r²SCAN gives LiCeBe2H8 (P-3) an energy above hull (E_hull) of 0.0 meV atom⁻¹, an atomization energy per atom of 3.01 eV/atom and a density of 2.52 g cm⁻³. HSE predicts that calcium hexafluoroarsenate (Ca(AsF6)2) (No. 122) has a calculated Eg^dir of 8.23 eV and a calculated band gap including spin-orbit coupling of 8.23 eV. r²SCAN+rVV10 gives Y3MgIn4Te8 (No. 166) an Y-4d N(EF) per eV per Y atom of 0.18, an In-5s N(EF) per eV per In atom of 0.29, an In-5p N(EF) per eV per In atom of 0.017, a Te-5s N(EF) per eV per Te atom of 0.009 and a Te-5p N(EF) per eV per Te atom of 0.18. r²SCAN gives Ca2Pd3P (No. 166) an imaginary part of the dielectric constant due to interband transitions at 0.5 eV of 62, an imaginary part of the dielectric constant due to interband transitions at 0.75 eV of 51, an imaginary part of the dielectric constant due to interband transitions at 1 eV of 32, an imaginary part of the dielectric constant due to interband transitions at 1.25 eV of 24, an imaginary part of the dielectric constant due to interband transitions at 1.5 eV of 17 and an imaginary part of the dielectric constant due to interband transitions at 2 eV of 9.5. r²SCAN with HSE06 band edges gives the titanium vacancy in Mg4TiN4 (No. 2) a (+4/+2) CTL above the VBM of 0.96 eV, a (+4/+2) CTL below the CBM of 1.82 eV, a (+2/+1) CTL above the VBM of 1.26 eV and a (+2/+1) CTL below the CBM of 1.52 eV. r²SCAN predicts that Heusler Rh2CuSn (No. 225) has a real part of the dielectric constant at a wavelength of 633 nm of -2.5 and an imaginary part of the dielectric function at 633 nm of 20. r²SCAN+rVV10 with HSE06 band edges gives Fm-3m TiC(100) on P42/mnm GeO2(100) (remark: this method failed a lab check: a barrier's change between two metals on one substrate) an Ec − EF at the interface of 1.09 eV and an EF − Ev at the interface of 2.66 eV. r²SCAN + SOC gives Ce(AsO4)F (No. 62) an intrinsic thermopower at 900 K of 959 μV K⁻¹. r²SCAN gives Zr2Rh3Cu4 (No. 12) an average volume per atom of 14.4 Å3/atom. r²SCAN predicts that Sc3B4O (No. 187) has a shear modulus μ of 142 GPa and an elastic modulus of 341 GPa. rev-vdW-DF2 predicts that TaPdTe4 (No. 8) has an average volume per atom of 26.1 Å3/atom. r²SCAN gives the 193Ir Mössbauer spectrum of TiRhIr6 (Fm-3m) an Ir Mössbauer shift δ (w.r.t. Ir metal) of 0.44 mm/s. r²SCAN predicts that BaRu4Sn6 (No. 121) has an unscreened Drude plasma energy of 1.23 eV, a smallest eigenvalue of the unscreened plasma frequency tensor of 1.07 eV, an energy of the lowest plasmon mode of 13.05 eV, a solar energy absorption of an opaque layer of 53 %, a fraction of daylight transmitted by a 10-nm-thick film of 22 % and a hyperbolic bandwidth of 0.00 eV. r²SCAN predicts that a titanium dopant on a zirconium site in Hf2ZrRhAu2Al3 (No. 38) (1/4 substitution) has a substitution energy E_sub of 0.65 eV. r²SCAN+rVV10 predicts that alpha-tetraphosphorus tetrasulfide (No. 15) has an effective mass of electrons of 1.80 m_e. r²SCAN predicts that ZrFeCoAl (No. 216) has an energy above hull (E_hull) of 99 meV atom⁻¹, an atomization energy per atom of 4.99 eV/atom and a density of 6.82 g cm⁻³.